r2SCAN run on Li2CdSn (space group Fm-3m) finished: superconducting transition temperature for μ* = 0.10 = 3.8 K, superconducting transition temperature for μ* = 0.16 = 2.4 K